Calculated properties

1. Cu6Eu2P5 in No. 139: DFT (r2SCAN) r.m.s. amplitude of thermal vibration of Eu along the c-axis at T = 298 K 0.085 angstrom, 298 K rms displacement ⟨u_⊥c²⟩^(1/2) of europium atoms 0.075 angstrom, r.m.s. amplitude of thermal vibration of Cu along the c-axis at T = 298 K 0.095 angstrom, 298 K rms displacement ⟨u_⊥c²⟩^(1/2) of copper atoms 0.118 angstrom, r.m.s. amplitude of thermal vibration of P along the c-axis at T = 298 K 0.082 angstrom, 298 K rms displacement ⟨u_⊥c²⟩^(1/2) of phosphorus atoms 0.086 angstrom
2. gamma-MoCuO4 in No. 2: DFT (r2SCAN) rms displacement of O along the a axis at 298 K 0.096 angstrom, square root of the b-axis mean-square displacement of O at 298 K 0.113 angstrom, r.m.s. amplitude of thermal vibration of O along the c-axis at T = 298 K 0.109 angstrom